DFT results

Formula & Space group & System & Theory & Result \\
\hline
tetragonal Fr2KNiF6 & I4/mmm & - & hybrid DFT (HSE06) & calculated least direct gap 3.13 eV; calculated band gap with spin-orbit coupling 3.10 eV \\
roterbärite (BiCuPdSe3) & - & - & hybrid DFT (HSE06) & calculated least direct gap 1.07 eV; calculated band gap with spin-orbit coupling 0.83 eV; calculated least direct gap with spin-orbit coupling 0.85 eV \\
BaScS2F & P4/mmm & - & hybrid DFT (HSE06) & calculated least direct gap 2.64 eV; calculated band gap with spin-orbit coupling 2.26 eV \\
Y4Si3H4Br4F10 & C2/m & - & DFT (r2SCAN) & calculated least direct gap 2.56 eV \\
orthorhombic CsKPtP2 & Cmcm & - & hybrid DFT (HSE06) & calculated least direct gap 1.61 eV; calculated band gap with spin-orbit coupling 1.48 eV; calculated least direct gap with spin-orbit coupling 1.59 eV \\
cubic GaNb4Se8 & F-43m & - & hybrid DFT (HSE06) & calculated least direct gap 1.22 eV \\
trigonal Na2UF6 & P321 & - & r2SCAN+U & calculated least direct gap 1.81 eV; calculated band gap with spin-orbit coupling 1.60 eV \\
monoclinic Tl2PbHgO2 & P21/m & - & hybrid DFT (HSE06) & calculated least direct gap 0.68 eV; calculated band gap with spin-orbit coupling 0.46 eV; calculated least direct gap with spin-orbit coupling 0.60 eV \\
K2Te & Fm-3m & on the r2SCAN+rVV10 structure & QSGW with the vertex & calculated least direct gap 4.38 eV \\
monoclinic BaTeSe2 & P2/m & - & hybrid DFT (HSE06) & calculated least direct gap 1.25 eV; calculated band gap with spin-orbit coupling 0.77 eV; calculated least direct gap with spin-orbit coupling 1.22 eV \\
monoclinic Li2V(CO3)2 & P21/c & - & r2SCAN+U & calculated least direct gap 3.06 eV \\
Tl4Zr6CCl18 & C2/m & - & r2SCAN+rVV10 & calculated least direct gap 1.44 eV; calculated band gap with spin-orbit coupling 1.42 eV \\
monoclinic Tl3CeSc2S6 & C2/m & - & hybrid DFT (HSE06) & calculated least direct gap 2.19 eV \\
tetragonal CaAl2Se4 & I422 & - & hybrid DFT (HSE06) & calculated least direct gap 3.86 eV; calculated band gap with spin-orbit coupling 3.72 eV \\
rhombohedral scandium aluminate & R-3 & - & hybrid DFT (HSE06) & calculated least direct gap 6.47 eV; calculated band gap with spin-orbit coupling 6.37 eV \\
K2Na2Gd4Nb2O13 & C2/c & - & hybrid DFT (HSE06) & calculated least direct gap 5.49 eV \\